Computed values

According to r2SCAN, Rh4Sn3Te (space group Pm) has an interband contribution to ε_2 at 0.5 eV of 20, an interband contribution to ε_2 at 0.75 eV of 21, an interband contribution to ε_2 at 1 eV of 27, an interband contribution to ε_2 at 1.25 eV of 27, an interband contribution to ε_2 at 1.5 eV of 22 and an interband contribution to ε_2 at 2 eV of 22.